Crystal  Space group  Method  Remark  Net magnetic moment per formula unit [μB]
tetragonal BiCu3Se4  I-42m  DFT-r2SCAN  -  0.00
monoclinic MgRuSn2O6  C2/m  DFT-PBEsol  another spin order may be lower  0.56